DFT results

When VRuIr₂O₈ (vanadium ruthenium iridium oxide) [Immm] is calculated with PET-OMat-S (machine-learned potential) (remark: doubtful: the cell and its end members may not have kept one structure), the excess enthalpy over a mechanical mixture of Cmmm RuIrO₄ and Cmmm VIrO₄ is -2.411 meV per atom.